formula; space group; case; method; remark; γ [mJ/(mol K²)]
MgTiAu2; P6_3/mmc; -; PBEsol+DMFT; -; 9.484
VWB4; Pmmm; -; PBEsol+DMFT; -; 7.872
NiVO4; Imma; +2.4% biaxial strain in the (001) plane; PBEsol+DMFT; -; 24.924
FeIr2; C2/m; (100) face, slab thickness = 4.7 Å; PBEsol+DMFT; not the ground state; 27.390
Ti2Al2C3; C2/m; -; PBEsol+DMFT; -; 6.503
In3TiSn2O6; C2/m; C2/m order with 56% unlike pairs; PBEsol+DMFT; -; 8.09
RhCu; P4/mmm; -; PBEsol+DMFT; -; 12.736
MoMnFeZn; F-43m; -4.5% biaxial strain in the (001) plane; PBEsol+DMFT; -; 25.804